Calculated properties

InGaNSb (Pmn2₁, #31); optPBE-vdW; unit cell volume: 178.1 Å³; number of atoms in the cell: 8; volume per atom: 22.26 Å³